Simulation summary

Within r2SCAN+rVV10, NaBa3Rh [P63/mmc] is found to have a unit cell volume (Z = 2) of 453.6 Å³.